DFT results

compound, space group, theory, volume [Å³ per atom]
intermetallic MnAu₁₂Zn₃, P6̄m2, r2SCAN, 16.7